CuPtRuTi in No. 47 | DFT (r2SCAN) | absorption of a small sphere in water (400 to 700 nm) 7.4 μm²/μm³ | absorption of a small sphere in water (700 to 1350 nm) 2.9 μm²/μm³
Hf5N4 in I4/m | DFT (r2SCAN) | volume 12.8 Å³ per atom
YbCsTe4 in No. 125 | r2SCAN+rVV10 | nearest neighbours (Te–Te) 2.79 Å | nearest neighbours (Yb–Te) 3.21 Å | nearest neighbours (Cs–Te) 3.90 Å
YFe5Ge in P4/nmm | DFT (r2SCAN) | theoretical band gap 0.00 eV
CrRh3 in Pm-3m, neutral Cr vacancy, Cr-rich | DFT (r2SCAN) | unrelaxed formation energy 2.37 eV | change of net moment 2.8 μB
Cd2HgTe3 in No. 36, interstitial H (H_i), at the defect's most favorable μ limit | r2SCAN+rVV10 with HSE06 band edges (remark: further charges may be stable) | formation energy with Fermi level in mid gap 1.56 eV
Ni4MgPr in No. 216 | DFT (r2SCAN) | unscreened plasma energy of free electrons 3.29 eV | lowest plasmon 10.79 eV | plasmonic quality −ε1/ε2 at 633 nm 0.54 | sunlight absorbed by an opaque piece 39 % | daylight through a 10 nm film 28 % | mean interband ε2 from 800 to 2500 nm 49
AuCoSe2 in No. 166 | DFT (r2SCAN) | permittivity at 633 nm (ε1) 16 | permittivity at 633 nm (ε2) 16